DFT results

- Bi2RhNi [No. 164]: r²SCAN ρλ along the worst axis 14.4 ×10⁻¹⁶ Ω m²